r²SCAN gives Al₁₃Pd₂ [No. 2] a net moment per formula unit of 0.00 μB. r²SCAN predicts that GeY₂ [No. 139] (remark: the magnetic order is undecided) has a magnetic moment per formula unit of 0.4 μB. r²SCAN predicts that LaNi2Sn2 [P21/m] has a total spin moment of 0.00 μB per formula unit. PBE gives CrPSe [P213] a magnetic moment of 3.0 μB/formula unit. PBE gives GeSi₂Ti₃V₃ [No. 189] (remark: another spin order may be lower) a magnetic moment of 1.62 μB/formula unit. HSE06 gives Ca₃O₄V [No. 13] a magnetic moment of 0.00 μB per formula unit. r²SCAN gives Al₂Cu₈Si [No. 12] a net magnetic moment of 0.00 μB per formula unit. PBEsol gives Ga₆La₂Mn [No. 225] a total spin moment of 2.32 μB/formula unit.